At the r²SCAN level, LaYPd2 intermetallic [Amm2] shows an incompressibility of 79 GPa.

At the PBEsol+DMFT level, LiZrRhGe (lithium zirconium rhodium germanide) [F-43m] shows a largest screened d-shell local moment in the paramagnetic phase of 0.000 μB and a largest instantaneous d-shell magnetic moment of 1.206 μB.

According to r²SCAN, ScRuGa2 intermetallic [P21/m] has an E_form of -0.61 eV atom⁻¹.

According to r²SCAN, Ba4PdTaO8 (barium palladium tantalum oxide) [Cmmm] has a distance to the convex hull of 11 meV/atom, an energy of cohesion of 5.77 eV atom⁻¹, a D_calc of 7.10 g/cm³ and a spin-orbit-corrected formation energy per atom of -2.699 eV atom⁻¹.

According to r²SCAN, amorphous Co68B26Ta6 alloy (remark: a learned potential made the glass) has a material density of 9.17 g/cm³.

According to r²SCAN, LuRhAl [Pnma] has a real part of the dielectric function at 633 nm of -2.2 and an absorptive part ε_2 of the complex permittivity for 633 nm light of 16.

At the r²SCAN+rVV10 shifted to the HSE06 gap level, NaC6O2Br4 [P21/c] shows a theoretical absorption threshold measured from the band-gap energy of 0.00 eV, a direct-transition absorption onset at α = 10 × 10⁴ cm⁻¹ of 1.33 eV, a linear absorption coefficient (direct transitions, 589 nm) of 0.00 per μm and an ideal PCE at 0.5 μm absorber thickness (direct transitions only) of 16.7 %.

According to HSE06, the Ca_Ga-Zn_Ga complex in hexagonal gallium nitride (remark: the host may rearrange around Ca_Ga–Zn_Ga(+1)) has a binding energy of the complex for Ca_Ga (q = +1) + Zn_Ga (q = 0) → (Ca_Ga–Zn_Ga) (q = +1) (energy cost of separating the pair) of 0.93 eV.